{"formula": "RuNiFeV", "sg": "Pmmm, #47", "xc": "DFT (r2SCAN)", "imaginary part of the interband dielectric function at 3 eV": 24, "imaginary part of the interband dielectric function at 5 eV": 7.1}
{"formula": "ZnNi₂GdCa", "sg": "Imm2, #44", "xc": "DFT (r2SCAN)", "gadolinium 5d occupation number per atom": 2.6, "EF-referenced center of mass of the occupied Gd 5d partial DOS [eV]": -2.14, "gadolinium 4f occupation number per atom": 7.1, "EF-referenced center of mass of the occupied Gd 4f partial DOS [eV]": -5.34, "nickel 3d occupation number per atom": 9.0, "EF-referenced center of mass of the occupied Ni 3d partial DOS [eV]": -1.80}
{"formula": "CuYBaSe₃", "sg": "Cmcm, #63", "case": "V_Cu defect", "xc": "r2SCAN+rVV10 with HSE06 band edges", "charge-state transition level (0/-) referenced to the VBM [eV]": 0.04, "charge-state transition level (0/-) under the CBM [eV]": 1.74}
{"formula": "VSbO4Se", "sg": "P21212", "xc": "r2SCAN+U+rVV10", "remark": "the magnetic order is undecided", "net magnetic moment μ [μB per atom]": 0.3}
{"formula": "BiBaNa", "sg": "P6̄2m, #189", "xc": "r2SCAN+rVV10", "size of the Ba NMR quadrupolar coupling CQ [MHz]": 50.0, "maximum barium nuclear quadrupole resonance (NQR) frequency [MHz]": 25.0}
{"formula": "Nb3MnRu4", "sg": "Pmmm", "xc": "DFT (r2SCAN)", "shear elastic modulus [GPa]": 88.3, "Young's modulus [GPa]": 235, "Poisson's ratio": 0.33, "calculated density [g/cm³]": 9.98, "bulk modulus (K) [GPa]": 232, "universal anisotropy": 0.17}
{"formula": "AuIr₂Ti₃", "sg": "P4/mmm, #123", "xc": "DFT (r2SCAN)", "Au local moment [Bohr magnetons]": 0.06}
{"formula": "TaPtGa", "sg": "F-43m", "case": "C on Ga's site", "xc": "r2SCAN with HSE06 band edges", "remark": "further charges may be stable", "zero-phonon line energy E_ZPL for capture of a hole by the defect with charge -2 [eV]": 0.95, "reorganization energy for hole capture by the q = -2 defect [eV]": 0.06, "luminescence band maximum for radiative capture of a hole by the defect with charge -2 [eV]": 0.89, "FWHM at room temperature of the luminescence from hole capture by a centre of charge -2 [eV]": 0.14}
{"formula": "NbZrB₄", "sg": "Pmmm, #47", "case": "superlattice period 1 + 1", "xc": "RPA@r2SCAN", "formation energy per atom [eV/atom]": -0.9}
{"formula": "In₂MgSc₅", "sg": "Amm2, #38", "xc": "DFT (r2SCAN)", "interstitial electron count per f.u.": 0.03}
{"formula": "monoclinic ZrO₂", "case": "(Sr_Zr–Mg_Zr) defect complex", "xc": "PBE0", "remark": "the host may rearrange around Mg_Zr–Sr_Zr(0); the host may rearrange around Sr_Zr(0)", "E_bind (Mg_Zr (q = 0) + Sr_Zr (q = 0) ⇌ (Mg_Zr–Sr_Zr) (q = 0), energy released on pairing) [eV]": 0.92}
{"formula": "CrHgO₄", "sg": "Cmcm, #63", "xc": "DFT (r2SCAN)", "effective mass of electrons [m_e]": 1.60}
{"formula": "BaNiBiAs", "sg": "P4/nmm", "xc": "r2SCAN+rVV10", "V/N [Å^3/atom]": 27}
{"formula": "Ba₂SiTe₄", "sg": "P2₁/m, #11", "xc": "HSE06 with spin-orbit coupling where it matters, at 300 K", "m*_DOS,e (HSE06) [m_e]": 0.85}
{"formula": "RaCo₂P₂O₈", "sg": "R3̄, #148", "xc": "r2SCAN+U", "EFG Vzz (P) [×10²¹ V/m²]": -2.48, "EFG asymmetry parameter η at the P site": 0.00}
{"formula": "Pd₅ReSi", "sg": "P4/mmm, #123", "xc": "DFT (PBEsol)", "formation energy per atom [eV/atom]": -0.1}